With r²SCAN, we obtain for monoclinic Ca4Rh2Zn3 [C2/m, #12] an interband ε2 (0.5 eV) of 67, an interband ε2 (0.75 eV) of 44, an interband ε2 (1 eV) of 29, an interband ε2 (1.25 eV) of 23, an interband ε2 (1.5 eV) of 16 and an interband ε2 (2 eV) of 10.

Calculations on rhombohedral Sn2PSe [R-3m, #166] with r²SCAN yield an interband ε2 (3 eV) of 19 and an interband ε2 (5 eV) of 4.3.

With r²SCAN, we obtain for tetragonal Zr2Zn [I4/mmm, #139] an interband ε2 (3 eV) of 15 and an interband ε2 (5 eV) of 8.2.

Calculations on monoclinic Ag8In2Ga3 [P2/m, #10] with r²SCAN yield an interband ε2 (0.5 eV) of 155, an interband ε2 (0.75 eV) of 78, an interband ε2 (1 eV) of 46, an interband ε2 (1.25 eV) of 35, an interband ε2 (1.5 eV) of 30 and an interband ε2 (2 eV) of 17.

With r2SCAN+rVV10, we obtain for monoclinic La6SbAs2Se3 [C2/m, #12] an interband ε2 (0.5 eV) of 7.0, an interband ε2 (0.75 eV) of 1.9, an interband ε2 (1 eV) of 0.78, an interband ε2 (1.25 eV) of 0.49, an interband ε2 (1.5 eV) of 0.43 and an interband ε2 (2 eV) of 2.6.

Calculations on tetragonal Ti3PtO [I4/mcm, #140] with r²SCAN yield an interband ε2 (3 eV) of 15 and an interband ε2 (5 eV) of 9.9.

With r²SCAN, we obtain for tetragonal Ba2Au3In4Sn [P-4m2, #115] an interband ε2 (3 eV) of 11 and an interband ε2 (5 eV) of 5.7.

Calculations on triclinic BiPd2O4 [P-1, #2] with r²SCAN yield an interband ε2 (0.5 eV) of 2.1, an interband ε2 (0.75 eV) of 2.1, an interband ε2 (1 eV) of 2.6, an interband ε2 (1.25 eV) of 3.8, an interband ε2 (1.5 eV) of 4.5 and an interband ε2 (2 eV) of 7.3.

Calculations on CaFe2O4-type NaTi2O4 with r2SCAN+U yield an interband ε2 (3 eV) of 0.35 and an interband ε2 (5 eV) of 6.7.

With r2SCAN+rVV10, we obtain for monoclinic Ca3MgNi2 [C2/m, #12] an interband ε2 (3 eV) of 6.5 and an interband ε2 (5 eV) of 2.5.

With r²SCAN, we obtain for CuAg3Zn12 [P4/mmm] an interband ε2 (3 eV) of 6.9 and an interband ε2 (5 eV) of 3.0.

Calculations on trigonal Y2Au4In3 [P-3m1, #164] with r²SCAN yield an interband ε2 (0.5 eV) of 99, an interband ε2 (0.75 eV) of 77, an interband ε2 (1 eV) of 61, an interband ε2 (1.25 eV) of 54, an interband ε2 (1.5 eV) of 35 and an interband ε2 (2 eV) of 17.

With r²SCAN, we obtain for cubic Sc6Au2ON [Fm-3m, #225] an interband ε2 (3 eV) of 4.6 and an interband ε2 (5 eV) of 9.3.

With r²SCAN, we obtain for rhombohedral LaNi2Si [R-3m, #166] an interband ε2 (3 eV) of 10 and an interband ε2 (5 eV) of 6.5.

With r²SCAN, we obtain for orthorhombic Y3RuPt2 [Cmmm, #65] an interband ε2 (3 eV) of 8.3 and an interband ε2 (5 eV) of 9.5.

Calculations on Ba5PdAu4 [P4/mmm] with r²SCAN yield an interband ε2 (3 eV) of 4.3 and an interband ε2 (5 eV) of 6.0.

Calculations on BaCa2Ag6 [P6/mmm] with r²SCAN yield an interband ε2 (0.5 eV) of 46, an interband ε2 (0.75 eV) of 26, an interband ε2 (1 eV) of 16, an interband ε2 (1.25 eV) of 20, an interband ε2 (1.5 eV) of 19 and an interband ε2 (2 eV) of 9.7.

Calculations on TiMnAl2 [P4/mmm] with r²SCAN yield an interband ε2 (0.5 eV) of 43, an interband ε2 (0.75 eV) of 42, an interband ε2 (1 eV) of 31, an interband ε2 (1.25 eV) of 23, an interband ε2 (1.5 eV) of 19 and an interband ε2 (2 eV) of 15.

With r2SCAN+rVV10, we obtain for monoclinic Y4Bi2AsS [P2/m, #10] an interband ε2 (3 eV) of 12 and an interband ε2 (5 eV) of 9.0.

With r²SCAN, we obtain for monoclinic Sr2Pt2In3 [C2/m, #12] an interband ε2 (0.5 eV) of 41, an interband ε2 (0.75 eV) of 41, an interband ε2 (1 eV) of 33, an interband ε2 (1.25 eV) of 26, an interband ε2 (1.5 eV) of 18 and an interband ε2 (2 eV) of 16.

Calculations on tetragonal Sr2AuIn7 [P4mm, #99] with r²SCAN yield an interband ε2 (0.5 eV) of 39, an interband ε2 (0.75 eV) of 32, an interband ε2 (1 eV) of 22, an interband ε2 (1.25 eV) of 29, an interband ε2 (1.5 eV) of 39 and an interband ε2 (2 eV) of 26.

Calculations on rhombohedral SrAu2Ga [R-3m, #166] with r²SCAN yield an interband ε2 (0.5 eV) of 29, an interband ε2 (0.75 eV) of 14, an interband ε2 (1 eV) of 12, an interband ε2 (1.25 eV) of 8.6, an interband ε2 (1.5 eV) of 6.9 and an interband ε2 (2 eV) of 6.7.

Calculations on hexagonal Y2RhAl3 [P6_3/mmc, #194] with r²SCAN yield an interband ε2 (0.5 eV) of 57, an interband ε2 (0.75 eV) of 46, an interband ε2 (1 eV) of 37, an interband ε2 (1.25 eV) of 21, an interband ε2 (1.5 eV) of 19 and an interband ε2 (2 eV) of 22.

With r²SCAN, we obtain for YPdPtSn [F-43m] an interband ε2 (0.5 eV) of 71, an interband ε2 (0.75 eV) of 26, an interband ε2 (1 eV) of 18, an interband ε2 (1.25 eV) of 35, an interband ε2 (1.5 eV) of 28 and an interband ε2 (2 eV) of 9.2.